Computed values

| Compound | Symmetry | Theory | Elastic constant C11 [GPa] | Elastic constant C12 [GPa] | Elastic constant C13 [GPa] | Elastic constant C22 [GPa] | Elastic constant C23 [GPa] | Elastic constant C33 [GPa] |
|---|---|---|---|---|---|---|---|---|
| Ca₄O₃F₂ | C2/m, no. 12 | r²SCAN | 147 | 45.2 | 56.6 | 184 | 41.8 | 148 |